Crystal, Symmetry, Method, Result
Zr4CuGa3, "Pmm2, #25", r2SCAN, hyperbolic bandwidth 0.00 eV; interband ε_2 averaged over 800–2500 nm 30
Ag4FeF8, "C2/m, #12", r2SCAN+U, bulk resistivity times mean free path along the axis where the product is largest 126 ×10⁻¹⁶ Ω m²; spin polarization P of the electric current 99 %